First-principles data

compound	symmetry	functional	result
RbPdF4	C2/c	r2SCAN	mean spins with what they induce (Pd) 1 μB
hexagonal hafnium palladium aluminum germanide (Hf3PdAl3Ge2)	P-62m, No. 189	r2SCAN	reflectance (450 nm) 46 %; reflectance (550 nm) 55 %; reflectance (633 nm) 53 %; reflectance (650 nm) 53 %